At the r²SCAN+rVV10 level, Rb₂TlAgBr₄ in #63 shows an electron occupation of the 4p subshell per rubidium atom of 6.0, a centroid of the occupied Rb 4p PDOS (E_VBM = 0) of -9.21 eV, an electron occupation of the 6s subshell per thallium atom of 2.0, a centroid of the occupied Tl 6s PDOS (E_VBM = 0) of -3.56 eV, an electron occupation of the 6p subshell per thallium atom of 0.8 and an electron occupation of the 4d subshell per silver atom of 9.9.
At the HSE06 level, F in an interstitial position neighboring Al replacing Zr in baddeleyite (ZrO₂) (remark: Al_Zr–F_i can rearrange into a lower defect) shows a net spin moment at charge -2 of 0 Bohr magnetons.
According to r²SCAN, ScRh₂Pt in #123 has an electron occupation of the 3d subshell per scandium atom of 1.8, a barycentre of the filled part of the Sc 3d band referenced to the Fermi energy of -2.71 eV, an electron occupation of the 4d subshell per rhodium atom of 8.3, a barycentre of the filled part of the Rh 4d band referenced to the Fermi energy of -2.46 eV, an electron occupation of the 5d subshell per platinum atom of 8.9 and a barycentre of the filled part of the Pt 5d band referenced to the Fermi energy of -3.66 eV.
According to r²SCAN, B2 YAl has an unscreened Drude ħω_p of 3.78 eV, a first (lowest) plasmon energy of 13.70 eV, an onset of interband transitions of 0.44 eV, a plasmonic FOM (−Re ε/Im ε) at 633 nm of 0.05, a solar-weighted absorptance of an optically thick sample of 42 % and a visible light transmittance of a 10 nm film of 15 %.